## La3Pt2AgIn3 (P-62m, no. 189)
r²SCAN results
volume of the unit cell (9 atoms): 221.0 Å³

## K6O2S (P-31m, no. 162)
LDA results
volume of the unit cell: 252.7 Å³
number of atoms in the cell: 9

## Ta3Hg (Pm-3n, no. 223)
HSE12 results
volume of the unit cell: 146.5 Å³
number of atoms in the cell: 8
volume per atom: 18.32 Å³

## La4Pd2Ag5 (P2/m, no. 10)
PBEsol results
volume of the unit cell: 262.8 Å³
number of formula units Z: 1
volume per atom: 23.89 Å³

## Ca2Pb2AsP (P4mm)
PET-OMAD-S (machine-learned potential) results
volume of the unit cell: 165.1 Å³
number of atoms in the cell: 6

## spinel Sn2SiN4
r2SCAN+rVV10 results
volume of the unit cell: 632.8 Å³
number of formula units Z: 8
volume per atom: 11.30 Å³

## Ga4As2PSb (I-4, no. 82)
PBEsol results
volume of the unit cell: 373.2 Å³
number of formula units Z: 2

## TaCo7 (P4/mmm, no. 123)
PBEsol results
volume of the unit cell: 88.68 Å³
number of atoms in the cell: 8
volume per atom: 11.09 Å³